DFT results

| Compound | Space group | Theory | Absorption of a small sphere in water (400 to 700 nm) [μm²/μm³] | Absorption of a small sphere in water (700 to 1350 nm) [μm²/μm³] |
|---|---|---|---|---|
| BaTiTe₃ | C222₁, orthorhombic | r2SCAN+rVV10 | 14 | 5.0 |
| Sr₂AuAl | P2₁/m, monoclinic | r²SCAN | 38 | 7.2 |
| B2 YAl | - | r²SCAN | 12 | 2.5 |
| Y4NiZn3 | P4/mmm | r²SCAN | 18 | 8.6 |
| Mg₃Pt₃Al | Cmmm, orthorhombic | r²SCAN | 27 | 4.4 |
| TiTaAlC | P-3m1 | r²SCAN | 13 | 5.2 |
| ZrPtSi3 | P2/m | r²SCAN | 12 | 4.8 |
| TiAl3 | I4/mmm | r²SCAN | 10 | 4.0 |